DFT results

crystal & symmetry & method & result \\
\hline
hexagonal NaRh3B2 & P6/mmm & isotropic Eliashberg theory in r2SCAN & Tc (iso. Eliashberg, r2SCAN) 0.0 K \\
orthorhombic BaSiO2S & P212121 & r2SCAN+rVV10 & V/N 20.1 Å³/atom \\
cubic BPSe3 & P213 & r2SCAN meta-GGA & calculated density 2.58 g cm⁻³; decomposition energy (negative if stable) 54 meV atom⁻¹; cohesion energy 3.57 eV per atom \\
trigonal Na2VSe2 & P-3m1 & r2SCAN+rVV10 & magnetic moment 0.60 μB per atom \\